{"formula": "cubic thallium manganese fluoride (TlMnF₃)", "sg": "Pm-3m", "case": "ε_[001] = -1%, uniaxial", "xc": "B3PW91", "net magnetic moment μ [μ_B/atom]": 0.0}